Computed values

At the r2SCAN+rVV10 level, ordered Na0.5Li0.5AcOTe (space group P4/nmm) shows a volume of the unit cell (32 atoms) of 770.9 Å³ and a volume per atom of 24.09 Å³.
At the PBEsol level, ordered CsTiTe1.5Se0.5 (space group P1) shows a volume of the unit cell (8 atoms) of 308.2 Å³ and a volume per atom of 38.53 Å³.
According to TPSS, GaZnPdRu (space group Pmmm) has a volume of the unit cell of 54.99 Å³ and a number of formula units Z of 1.
At the PBEsol level, Ta2Ru (space group C2/m) shows a volume of the unit cell (Z = 4) of 194.8 Å³ and a volume per atom of 16.23 Å³.